Computed values

LDA predicts that LuIr3Ge2 (Imma) has a unit cell volume (Z = 4) of 389.5 Å³. r2SCAN predicts that Al3GaN4 (P-4m2, #115) has a unit cell volume (8 atoms) of 85.27 Å³. HSE12s predicts that Al3Bi3GaP (Cm, #8) has a unit cell volume of 456.5 Å³ and a number of formula units Z of 2. LDA predicts that PdSn2 (Fm-3m, #225) has a unit cell volume (12 atoms) of 261.4 Å³. r2SCAN gives Ag5Al6 (C2/m) a unit cell volume of 361.5 Å³ and a number of atoms in the cell of 22. SevenNet-0 (machine-learned potential) gives tetragonal yttrium niobate (I41/a, #88) a unit cell volume (Z = 4) of 308.4 Å³ and a volume per atom of 12.85 Å³. r2SCAN gives TiZn16 (Cmcm) a unit cell volume (68 atoms) of 982.6 Å³. r2SCAN predicts that GaMg2Ni2 (Immm, #71) has a unit cell volume of 150.8 Å³ and a number of formula units Z of 2. vdW-DF-cx predicts that NbTe3 (Cmcm, #63) has a unit cell volume (Z = 4) of 411.2 Å³. r2SCAN+U predicts that ZnCoCm2O6 (R-3, #148) has a unit cell volume (hexagonal axes, 30 atoms) of 337.2 Å³. r2SCAN+rVV10 gives In7Se4Te8Tl (P1, #1) a unit cell volume (Z = 1) of 679.6 Å³. optB88-vdW predicts that Co3Ir2PtTi2 (C2/m, #12) has a unit cell volume (Z = 2) of 212.9 Å³.